CuC₄N₃ (Cc, #9) / DFT (r2SCAN) / volume of the unit cell: 662.1 Å³ / number of atoms in the cell: 32 / volume per atom: 20.69 Å³
CTi₃O₈ (P3m1, #156) / SevenNet-l3i5 (machine-learned potential) / volume of the unit cell: 241.8 Å³ / number of atoms in the cell: 12
NbYbO₄ (I4₁/amd, #141) / DFT (r2SCAN) / volume of the unit cell (Z = 4): 334.3 Å³ / volume per atom: 13.93 Å³
Yb3Ga5O12 (Ia-3d) / DFT (r2SCAN) / volume of the unit cell: 1813 Å³ / number of atoms in the cell: 160
Bi₃Sn₄In₄Sb (P4̄3m, #215) / DFT-LDA / volume of the unit cell (12 atoms): 378.8 Å³
Ni3Sn4 (C2/m) / AM05 / volume of the unit cell (Z = 2): 243.6 Å³
ZrCu₂Cs₂Te₄ (C222, #21) / WC / volume of the unit cell (18 atoms): 570.3 Å³
Sn₄AgMgBa₄ (Cm, #8) / DFT (r2SCAN) / volume of the unit cell (20 atoms): 697.1 Å³
hexagonal CdTe / RPBE+D3 / volume of the unit cell (Z = 2): 143.0 Å³
MoFe₂Si (P4/mmm, #123) / DFT (r2SCAN) / volume of the unit cell: 49.80 Å³ / number of atoms in the cell: 4
NbN₂ (I4/mcm, #140) / DFT (r2SCAN) / volume of the unit cell (Z = 4): 109.0 Å³
LaZr8 (I4/mmm) / DFT (r2SCAN) / volume of the unit cell (Z = 2): 437.9 Å³